DFT results

Tl3PaU2Se6 (C2/m, No. 12) was studied in r2SCAN+rVV10, where its unit cell volume (Z = 2) equals 699.4 Å³.
Within r2SCAN meta-GGA, Co3PtNi2 (P3m1, No. 156) is found to have a unit cell volume (6 atoms) of 70.27 Å³.